Cd5ZnSeS3Te2 (Cm) by Stillinger-Weber (force field) -> v$_{t}$ (polycrystal) 2.424 km s⁻¹, θ$_{D}$ from elastic constants 266.7 K
monoclinic PbCd$_{5}$Se$_{6}$ (C2/m, no. 12) by r²SCAN -> v$_{t}$ (polycrystal) 2.044 km s⁻¹, θ$_{D}$ from elastic constants 235.8 K
monoclinic Cu$_{2}$ZnCoMg$_{2}$ (C2/m, no. 12) by PET-OMat-S (machine-learned potential) -> v$_{t}$ (polycrystal) 2.830 km s⁻¹, θ$_{D}$ from elastic constants 385.7 K
tetragonal Pd$_{6}$AuCr (P4/mmm, no. 123) by PBEsol (remark: not the ground state) -> v$_{t}$ (polycrystal) 2.160 km s⁻¹, θ$_{D}$ from elastic constants 296.1 K
Nb (Fd-3m) by PBEsol -> v$_{t}$ (polycrystal) 2.409 km s⁻¹, θ$_{D}$ from elastic constants 307.5 K [lab value: Nb (bcc, Im-3m): transverse speed of sound = 2.039 km/s (polycrystal, textured, <110> along BD), Debye temperature = 275 K (calorimetric, approximate)]
orthorhombic GaAlCuLiSe$_{4}$ (Ama2, no. 40) by PET-OMAD-S (machine-learned potential) -> v$_{t}$ (polycrystal) 2.177 km s⁻¹, θ$_{D}$ from elastic constants 259.7 K